crystal, symmetry, case, method, remark, result
La2Co3Ge, R-3m, -, HSE, -, lowest optical phonon frequency at Γ (imaginary shown as negative) 78.30 1/cm
Co11AuGa24, I4/mmm, Au at infinite dilution, r²SCAN, with the Au on Ga, dopant heat of solution ΔH_sol 0.10 eV; dopant ΔH_sol at saturation 0.31 eV; ΔV per solute atom 4.9 Å³; solute-vacancy binding energy 0.15 eV
Ca2BiSbO6, P21/m, -, r²SCAN, -, r2SCAN band gap without spin-orbit coupling 1.18 eV
InCrO4, Cmcm, -, r²SCAN+U, -, computed band gap E_g 0.56 eV
Cu2UO2(PO4)2, C2/m, -, r²SCAN, -, energy above the convex hull 0.0 meV atom⁻¹; E_coh 5.46 eV per atom; theoretical density 4.97 g/cm^3; DFT+SOC formation energy -2.241 eV per atom
Gd3Y13O24, P1, (11-3) surface, r²SCAN, -, surface energy σ 1.07 J/m2
Ba6Ge2NF, Fm-3m, -, r²SCAN+rVV10, "metallic, and in good metals electrons carry most of the heat", K/G 1.49; speed of longitudinal sound waves 3.70 km/s; transverse acoustic velocity 2.20 km/s; average sound velocity 2.44 km/s; Debye temperature T_D 230 K; theoretical minimum κ_L 0.45 W m-1 K-1
Hf3IrCu2Al3, P-62m, -, r²SCAN, -, "per-atom electron population of the occupied Al(3p) states 2.5; aluminum 3p band centre (filled states only, Fermi level at zero) -3.18 eV"
ScAlO3 perovskite, Pnma, Al_i defect, r²SCAN with HSE06 band edges, further charges may be stable, (+3/+2) charge transition level above the VBM 4.72 eV; (+3/+2) charge transition level below the CBM 1.85 eV; (+2/+1) charge transition level above the VBM 5.64 eV; (+2/+1) charge transition level below the CBM 0.94 eV
LiSrP, P-6m2, -, GGA-PBEsol, -, computed band gap E_g 0.76 eV
MgAl10O16, R3m, temperature: 600 K, r²SCAN, -, 3rd-order/2nd-order force ratio in percent for thermal displacements with classical statistics 16; four-phonon percentage of the total scattering rate of heat-carrying phonons 4; percentage contribution of tunneling to thermal conductivity 15
ZrPdSn, Pnma, -, r²SCAN, -, Pd–Sn nearest-neighbor distance 2.68 Å; Zr–Sn nearest-neighbor distance 2.94 Å
HgGaAlS4, I-4, -, r²SCAN, -, energy separation between the two highest valence bands 0.01 eV
Sc3ZnGa2(10-12) surface, P-3m1, -, r²SCAN, -, surface energy σ 1.64 J/m2
ScInHfS5, R3m, -, r²SCAN+rVV10, -, cell volume per atom 23.0 Å³ per atom
SnSiSe3, P21/c, -, r²SCAN+rVV10, -, avg. Bader vol. (Sn) 27.5 Å³; avg. Bader vol. (Si) 8.5 Å³; avg. Bader vol. (Se) 33.8 Å³